According to r2SCAN+rVV10, PtAu2Sn4 (R-3m) has a total spin moment per formula unit of 0.00 μB. According to LDA, HfWVIrO8 (Pmmm) (remark: another spin order may be lower) has a total spin moment per formula unit of 1.46 μB. According to HSE06, SrNi6Al6TiO18 (R-3, no. 148) has a total spin moment per formula unit of 0.00 μB. At the r2SCAN level, CeIn2 (Imma, no. 74) shows a total spin moment per formula unit of 1.49 μB. According to PBE, chalcopyrite copper aluminum diselenide (I-42d, no. 122) has a total spin moment per formula unit of 0.00 μB. At the r2SCAN+rVV10 level, NaLiV2Mo2O12 (P1, no. 1) shows a total spin moment per formula unit of 0.00 μB. At the r2SCAN level, BaAl2Ge (P21/m) shows a total spin moment per formula unit of 0.00 μB. At the r2SCAN level, NaPtHg (F-43m, no. 216) shows a total spin moment per formula unit of 0.00 μB. At the PBEsol level, L21 Ni2MnIn shows a total spin moment per formula unit of 4.17 μB. According to r2SCAN+rVV10, V8O7F2 (R-3m, no. 166) has a total spin moment per formula unit of 0.00 μB. At the LDA level, Mg2MoInO6 (R3) (remark: another spin order may be lower) shows a total spin moment per formula unit of 0.97 μB. At the r2SCAN+rVV10 level, HgSbF7 (Pnma) shows a total spin moment per formula unit of 0.00 μB.